Crystal	Space group	Theory	Result
MgSiS₃	P2₁/m, #11	r2SCAN+rVV10	layer electron affinity 4.16 eV; layer thickness between outermost nuclei 7.51 Å; layer strain when freed 0.0 %; layer spacing in the crystal 10.21 Å; shortest contact between layers 3.63 Å
SnF₂	C2/m, #12	r2SCAN+rVV10	layer electron affinity 1.68 eV; layer thickness between outermost nuclei 2.08 Å; layer spacing in the crystal 4.41 Å; shortest contact between layers 3.23 Å
PbPaCl₆	C2/m, #12	r2SCAN+rVV10	layer electron affinity 4.25 eV; layer net moment 1 μB per formula unit; layer thickness between outermost nuclei 3.64 Å; layer spacing in the crystal 5.42 Å; shortest contact between layers 3.62 Å
HfS₂	P3̄m1, #164	r2SCAN+rVV10	layer electron affinity 5.08 eV; layer thickness between outermost nuclei 2.88 Å; layer strain when freed 0.0 %; layer spacing in the crystal 5.88 Å; shortest contact between layers 3.66 Å
YInI₄	C2/m, #12	r2SCAN+rVV10	layer electron affinity 3.86 eV; layer thickness between outermost nuclei 3.57 Å; layer spacing in the crystal 6.78 Å; shortest contact between layers 4.14 Å
C₂H₇GdO₈S	P1̄, #2	r2SCAN+rVV10	layer electron affinity 2.22 eV; layer net moment 7 μB per formula unit; layer thickness between outermost nuclei 7.39 Å; layer spacing in the crystal 7.89 Å; shortest contact between layers 1.72 Å
C₁₂H₁₂Eu₂O₁₆	P1̄, #2	r2SCAN+rVV10	layer electron affinity 5.94 eV; layer net moment 6 μB per formula unit; layer thickness between outermost nuclei 10.93 Å; layer spacing in the crystal 7.81 Å; shortest contact between layers 1.70 Å
TlHg₂PuBr₈	P1̄, #2	r2SCAN+rVV10	layer electron affinity 4.72 eV; layer net moment 5 μB per formula unit; layer thickness between outermost nuclei 4.37 Å; layer spacing in the crystal 6.24 Å; shortest contact between layers 3.14 Å
Sb₄O₅F₂	P2₁/c, #14	r2SCAN+rVV10	layer electron affinity 2.89 eV; layer thickness between outermost nuclei 5.20 Å; layer spacing in the crystal 5.72 Å; shortest contact between layers 3.04 Å